Calculated properties

- HgCdF5 (space group C2/c): r2SCAN distance to the convex hull 84 meV atom⁻¹, cohesive energy E_c 2.56 eV atom⁻¹, density ρ 5.76 g/cm^3, formation energy per atom including spin-orbit coupling -1.717 eV atom⁻¹
- Fe2Ir4Pt3 (space group C2/m): HSE06 (remark: not the ground state) calculated bandgap 0.0 eV